- Pt8In2Sb (P4/mmm): r2SCAN meta-GGA permittivity at 633 nm (ε1) -11, permittivity at 633 nm (ε2) 36